r2SCAN+rVV10 predicts that cubic Sc2O3 has a cell volume V of 945.6 Å³, a number of formula units Z of 16 and a volume per atom of 11.82 Å³.
MACE-MPA-0 (machine-learned potential) gives MgAl2Se4 [I-42m] a cell volume V (Z = 2) of 360.9 Å³.
MACE-MPA-0 (machine-learned potential) gives tetragonal SrLa2YRu [P4/mmm, No. 123] a cell volume V (Z = 1) of 179.3 Å³.
LDA gives tetragonal AlP [P4_2/mnm, No. 136] a cell volume V of 167.6 Å³ and a number of atoms in the cell of 8.
r2SCAN gives rhombohedral Ni3S2 [R32, No. 155] a cell volume V (hexagonal axes, Z = 3) of 197.0 Å³.
r2SCAN+rVV10 gives monoclinic Y5NiS4 [C2/m, No. 12] a cell volume V of 424.8 Å³ and a number of atoms in the cell of 20.
Tersoff (force field) predicts that trigonal ordered Ge0.75Si0.25 [P3m1, No. 156] has a cell volume V (4 atoms) of 87.74 Å³ and a volume per atom of 21.94 Å³.
PBEsol gives dhcp Co a cell volume V of 41.56 Å³ and a number of atoms in the cell of 4.
r2SCAN predicts that monoclinic Y3Au4Ga7 [C2/m, No. 12] has a cell volume V of 533.4 Å³ and a number of formula units Z of 2.
r2SCAN predicts that In4CuO7 [C2/m] has a cell volume V (Z = 2) of 326.4 Å³ and a volume per atom of 13.60 Å³.
r2SCAN gives YPd4Ga8 [I4/mmm] a cell volume V (26 atoms) of 422.2 Å³.
PBE predicts that NaMnF3 [Pnma] has a cell volume V of 263.4 Å³ and a number of atoms in the cell of 20.
r2SCAN gives tetragonal ordered Mg0.2Hg0.4Cd0.4Te [I-4m2, No. 119] a cell volume V of 700.8 Å³ and a number of atoms in the cell of 20.
r2SCAN predicts that weberite Sr2Sb2O7 has a cell volume V (Z = 4) of 600.2 Å³ and a volume per atom of 13.64 Å³.
PET-OMat-S (machine-learned potential) predicts that orthorhombic ordered CdSe0.2Te0.8 [Imm2, No. 44] has a cell volume V of 699.5 Å³ and a number of atoms in the cell of 20.
r2SCAN predicts that Cu4Sn3Pb5 [P-43m] has a cell volume V of 289.0 Å³ and a number of atoms in the cell of 12.
r2SCAN predicts that orthorhombic Li4Ca18Ni5Pd9N9 [Pmmm, No. 47] has a cell volume V (45 atoms) of 800.1 Å³.
rVV10 gives monoclinic SrBi2O4 [C2/m, No. 12] a cell volume V (28 atoms) of 518.0 Å³ and a volume per atom of 18.50 Å³.
SevenNet-l3i5+D3(BJ) (machine-learned potential) gives Hg4S3Te [Amm2] a cell volume V (16 atoms) of 451.6 Å³ and a volume per atom of 28.23 Å³.
r2SCAN gives orthorhombic Pr2Tl [Pmmn, No. 59] a cell volume V (Z = 4) of 382.7 Å³ and a volume per atom of 31.89 Å³.
r2SCAN gives rhombohedral Cd3Zn2O5 [R-3m, No. 166] a cell volume V (hexagonal axes) of 349.4 Å³ and a number of formula units Z of 3.
r2SCAN gives hexagonal Sr2Rh12Si7 [P-6, No. 174] a cell volume V (21 atoms) of 316.5 Å³.
HSE06 predicts that orthorhombic TaTi3Au2 [Amm2, No. 38] has a cell volume V of 205.0 Å³ and a number of atoms in the cell of 12.
PBE gives monoclinic CaHfCu7Hg3 [Pm, No. 6] a cell volume V of 207.7 Å³ and a number of formula units Z of 1.